Computed values

With r2SCAN meta-GGA, we obtain for BaMg2Zn4Al (space group R-3m) an energy above hull of 130 meV/atom, a cohesive energy of 1.96 eV/atom, a states at Fermi level of 0.42 per eV per atom, an unenhanced Sommerfeld coefficient of 7.92 mJ/(mol K²) and a density of 4.51 g/cm³.
Calculations on Zr₂AgZn₂ (space group P4/mbm) with r2SCAN meta-GGA yield an energy above hull of 38 meV/atom, a cohesive energy of 3.67 eV/atom, a states at Fermi level of 0.63 per eV per atom, an unenhanced Sommerfeld coefficient of 7.45 mJ/(mol K²) and a density of 7.63 g/cm³.
With r2SCAN meta-GGA, we obtain for Pt₈Sn (space group I4/mmm) an energy above hull of 5 meV/atom, a cohesive energy of 5.58 eV/atom, a states at Fermi level of 1.00 per eV per atom, an unenhanced Sommerfeld coefficient of 21.24 mJ/(mol K²), a density of 19.75 g/cm³ and a formation energy with spin-orbit coupling of -0.153 eV/atom.
With r2SCAN meta-GGA, we obtain for AuGe (space group Fddd) an energy above hull of 140 meV/atom, a cohesive energy of 3.51 eV/atom, a states at Fermi level of 0.42 per eV per atom, an unenhanced Sommerfeld coefficient of 1.96 mJ/(mol K²), a density of 11.79 g/cm³ and a formation energy with spin-orbit coupling of 0.131 eV/atom.
Calculations on CrAlGe (space group Fdd2) with r2SCAN meta-GGA yield an energy above hull of 108 meV/atom, a cohesive energy of 3.70 eV/atom, a states at Fermi level of 0.39 per eV per atom, an unenhanced Sommerfeld coefficient of 2.79 mJ/(mol K²) and a density of 5.70 g/cm³.
Calculations on Cs4In3PuBr12 (space group Im-3m) with r2SCAN+rVV10 yield an energy above hull of 51 meV/atom, a cohesive energy of 3.18 eV/atom, a states at Fermi level of 0.10 per eV per atom, an unenhanced Sommerfeld coefficient of 4.8 mJ/(mol K²), a density of 4.55 g/cm³ and a formation energy with spin-orbit coupling of -1.548 eV/atom.
Calculations on CaMgAg4Ga2 (space group R-3m) with r2SCAN meta-GGA yield an energy above hull of 124 meV/atom, a cohesive energy of 2.79 eV/atom, a states at Fermi level of 0.32 per eV per atom, an unenhanced Sommerfeld coefficient of 6.08 mJ/(mol K²) and a density of 6.98 g/cm³.
Calculations on HfMo₂Ga₂ (space group P4/mbm) with r2SCAN meta-GGA yield an energy above hull of 90 meV/atom, a cohesive energy of 4.95 eV/atom, a states at Fermi level of 0.37 per eV per atom, an unenhanced Sommerfeld coefficient of 4.30 mJ/(mol K²), a density of 10.47 g/cm³ and a formation energy with spin-orbit coupling of -0.294 eV/atom.
Calculations on Pr₅Co₁₉B₆ (space group P6/mmm) with r2SCAN meta-GGA yield an energy above hull of 90 meV/atom, a states at Fermi level of 0.54 per eV per atom, an unenhanced Sommerfeld coefficient of 37.8 mJ/(mol K²), a density of 8.30 g/cm³ and a net moment without 4f moments of 18.81 μB per formula unit.
With r2SCAN meta-GGA, we obtain for Nb2Se2S (space group P21/m) an energy above hull of 38 meV/atom, a cohesive energy of 5.28 eV/atom, a states at Fermi level of 0.37 per eV per atom, an unenhanced Sommerfeld coefficient of 4.40 mJ/(mol K²) and a density of 6.28 g/cm³.
Calculations on LaCeCu₂Bi₂Sb₂ (space group P4mm) with r2SCAN+rVV10 yield an energy above hull of 0.0 meV/atom, a cohesive energy of 4.19 eV/atom, a states at Fermi level of 0.38 per eV per atom, an unenhanced Sommerfeld coefficient of 7.20 mJ/(mol K²) and a density of 8.79 g/cm³.
With r2SCAN meta-GGA, we obtain for Fe₂Ni₉Rh (space group P4/mmm) an energy above hull of 18 meV/atom, a cohesive energy of 4.79 eV/atom, a states at Fermi level of 0.89 per eV per atom, an unenhanced Sommerfeld coefficient of 25.1 mJ/(mol K²) and a density of 9.27 g/cm³.
With r2SCAN meta-GGA, we obtain for RuTaO₄ (space group I4₁md) an energy above hull of 33 meV/atom, a cohesive energy of 6.49 eV/atom, a states at Fermi level of 0.08 per eV per atom, an unenhanced Sommerfeld coefficient of 1.20 mJ/(mol K²), a density of 8.54 g/cm³ and a formation energy with spin-orbit coupling of -2.216 eV/atom.
With r2SCAN meta-GGA, we obtain for La₁₁Mg₉Co₄ (space group Cmmm) an energy above hull of 59 meV/atom, a cohesive energy of 3.28 eV/atom, a states at Fermi level of 0.71 per eV per atom, an unenhanced Sommerfeld coefficient of 40.3 mJ/(mol K²) and a density of 4.83 g/cm³.
Calculations on Sc₃GaO (space group Pm3̄m) with r2SCAN meta-GGA yield an energy above hull of 0.0 meV/atom, a cohesive energy of 5.19 eV/atom, a states at Fermi level of 0.58 per eV per atom, an unenhanced Sommerfeld coefficient of 6.90 mJ/(mol K²) and a density of 4.49 g/cm³.
Calculations on UOBr (space group R3̄m) with r2SCAN+rVV10 yield an energy above hull of 25 meV/atom, a cohesive energy of 6.14 eV/atom, a states at Fermi level of 0.05 per eV per atom, an unenhanced Sommerfeld coefficient of 0.33 mJ/(mol K²), a density of 8.25 g/cm³ and a formation energy with spin-orbit coupling of -2.671 eV/atom.
Calculations on Au₄Al₃Sn (space group Pmm2) with r2SCAN meta-GGA yield an energy above hull of 102 meV/atom, a cohesive energy of 3.70 eV/atom, a states at Fermi level of 0.27 per eV per atom, an unenhanced Sommerfeld coefficient of 5.04 mJ/(mol K²), a density of 11.27 g/cm³ and a formation energy with spin-orbit coupling of -0.260 eV/atom.
With r2SCAN meta-GGA, we obtain for Sr₂Mg₃Zn₆ (space group Cmmm) an energy above hull of 75 meV/atom, a cohesive energy of 1.72 eV/atom, a states at Fermi level of 0.48 per eV per atom, an unenhanced Sommerfeld coefficient of 12.3 mJ/(mol K²) and a density of 4.10 g/cm³.
With r2SCAN+rVV10, we obtain for K₃Y₂PaTe₆ (space group C2/m) an energy above hull of 21 meV/atom, a cohesive energy of 4.26 eV/atom, a states at Fermi level of 0.48 per eV per atom, an unenhanced Sommerfeld coefficient of 13.6 mJ/(mol K²), a density of 5.06 g/cm³ and a formation energy with spin-orbit coupling of -1.466 eV/atom.
With r2SCAN+rVV10, we obtain for BaNiBi₂ (space group Cmcm) an energy above hull of 50 meV/atom, a cohesive energy of 3.62 eV/atom, a states at Fermi level of 0.38 per eV per atom, an unenhanced Sommerfeld coefficient of 3.56 mJ/(mol K²), a density of 8.98 g/cm³ and a formation energy with spin-orbit coupling of -0.547 eV/atom.
With r2SCAN+rVV10, we obtain for FePtSe4 (space group C2/m) an energy above hull of 68 meV/atom, a cohesive energy of 3.97 eV/atom, a states at Fermi level of 0.34 per eV per atom, an unenhanced Sommerfeld coefficient of 4.80 mJ/(mol K²), a density of 7.77 g/cm³ and a formation energy with spin-orbit coupling of -0.321 eV/atom.
Calculations on La3CuAl3Sn2 (space group P-62m) with r2SCAN meta-GGA yield an energy above hull of 93 meV/atom, a cohesive energy of 4.27 eV/atom, a states at Fermi level of 0.45 per eV per atom, an unenhanced Sommerfeld coefficient of 9.45 mJ/(mol K²), a density of 5.91 g/cm³ and a formation energy with spin-orbit coupling of -0.604 eV/atom.
Calculations on Ti4C3N (space group Pm-3m) with r2SCAN meta-GGA yield an energy above hull of 0.0 meV/atom, a cohesive energy of 7.05 eV/atom, a states at Fermi level of 0.21 per eV per atom, an unenhanced Sommerfeld coefficient of 4.00 mJ/(mol K²) and a density of 5.04 g/cm³.
With r2SCAN meta-GGA, we obtain for MgPd₂Zn₃ (space group C2/m) an energy above hull of 52 meV/atom, a cohesive energy of 2.84 eV/atom, a states at Fermi level of 0.28 per eV per atom, an unenhanced Sommerfeld coefficient of 3.96 mJ/(mol K²) and a density of 8.18 g/cm³.